When TiS (space group P6$_3$/mmc) is calculated with r²SCAN+rVV10, the photon-energy span of the hyperbolic band is 0.00 eV, the chroma is 3, the CIE L* is 79, the a* (redness/greenness) is 0.00, the b* component in CIE L*a*b* color space is 3 and the minimum plasma energy over polarizations is 3.37 eV. We ran r2SCAN meta-GGA on LuNiGe2 (space group Cmcm) and found that its photon-energy span of the hyperbolic band is 0.00 eV, its chroma is 1, its CIE L* is 75, its a* (redness/greenness) is 0.00, its b* component in CIE L*a*b* color space is 1 and its minimum plasma energy over polarizations is 3.63 eV. We ran r2SCAN meta-GGA on Mg$_5$Hg$_3$Sb (space group P6$_3$/mcm) and found that its photon-energy span of the hyperbolic band is 0.00 eV, its chroma is 1, its CIE L* is 91, its a* (redness/greenness) is 1, its b* component in CIE L*a*b* color space is 0.00 and its minimum plasma energy over polarizations is 4.24 eV. We ran r2SCAN meta-GGA on SrSn4As5 (space group R-3m) and found that its photon-energy span of the hyperbolic band is 0.14 eV, its chroma is 3, its CIE L* is 80, its a* (redness/greenness) is 0.00, its b* component in CIE L*a*b* color space is -3 and its minimum plasma energy over polarizations is 1.81 eV. When HfCl (space group R-3m) is calculated with r2SCAN meta-GGA, the photon-energy span of the hyperbolic band is 0.00 eV, the chroma is 9, the CIE L* is 63, the a* (redness/greenness) is 1, the b* component in CIE L*a*b* color space is -9 and the solar-weighted absorptance of a planar surface is 68 %. We ran r2SCAN meta-GGA on Ru$_3$AlC (space group Pm$\bar{3}$m) and found that its photon-energy span of the hyperbolic band is 0.00 eV, its chroma is 8, its CIE L* is 78, its a* (redness/greenness) is -7, its b* component in CIE L*a*b* color space is -4 and its minimum plasma energy over polarizations is 4.05 eV. We ran r²SCAN+rVV10 on Th$_2$AsN$_2$ (space group P$\bar{3}$m1) and found that its photon-energy span of the hyperbolic band is 0.00 eV, its chroma is 3, its CIE L* is 56, its a* (redness/greenness) is 0.00, its b* component in CIE L*a*b* color space is -3 and its minimum plasma energy over polarizations is 0.86 eV. We ran r2SCAN meta-GGA on In2NbMoS4 (space group Pmm2) and found that its photon-energy span of the hyperbolic band is 1.01 eV, its chroma is 3, its CIE L* is 71, its a* (redness/greenness) is -3, its b* component in CIE L*a*b* color space is 0.00 and its minimum plasma energy over polarizations is 0.31 eV. When Sr3In11 (space group Immm) is calculated with r2SCAN meta-GGA, the photon-energy span of the hyperbolic band is 0.00 eV, the chroma is 2, the CIE L* is 85, the a* (redness/greenness) is -2, the b* component in CIE L*a*b* color space is -2 and the minimum plasma energy over polarizations is 3.99 eV. We ran r2SCAN meta-GGA on RbPd$_4$Si$_4$ (space group I4/m) and found that its photon-energy span of the hyperbolic band is 0.00 eV, its chroma is 3, its CIE L* is 74, its a* (redness/greenness) is 0.00, its b* component in CIE L*a*b* color space is -3 and its minimum plasma energy over polarizations is 3.12 eV. When Sr$_3$Bi$_4$I$_2$ (space group I4/mmm) is calculated with r2SCAN meta-GGA, the photon-energy span of the hyperbolic band is 1.99 eV, the chroma is 20, the CIE L* is 84, the a* (redness/greenness) is -3, the b* component in CIE L*a*b* color space is 20 and the minimum plasma energy over polarizations is 0.24 eV. When TiTeSe (space group P3m1) is calculated with r2SCAN meta-GGA, the photon-energy span of the hyperbolic band is 0.03 eV, the chroma is 6, the CIE L* is 65, the a* (redness/greenness) is -4, the b* component in CIE L*a*b* color space is 4 and the minimum plasma energy over polarizations is 0.56 eV. We ran r2SCAN meta-GGA on RhTe$_2$ (space group Fm$\bar{3}$m) and found that its photon-energy span of the hyperbolic band is 0.00 eV, its chroma is 3, its CIE L* is 76, its a* (redness/greenness) is 2, its b* component in CIE L*a*b* color space is -2 and its minimum plasma energy over polarizations is 5.05 eV. When MgPd$_4$In$_2$Si (space group P4/mmm) is calculated with r2SCAN meta-GGA, the photon-energy span of the hyperbolic band is 0.00 eV, the chroma is 19, the CIE L* is 78, the a* (redness/greenness) is -6, the b* component in CIE L*a*b* color space is 18 and the minimum plasma energy over polarizations is 6.73 eV. We ran r2SCAN meta-GGA on CaNiSi$_2$ (space group Cmcm) and found that its photon-energy span of the hyperbolic band is 0.00 eV, its chroma is 3, its CIE L* is 69, its a* (redness/greenness) is 2, its b* component in CIE L*a*b* color space is 3 and its minimum plasma energy over polarizations is 4.09 eV.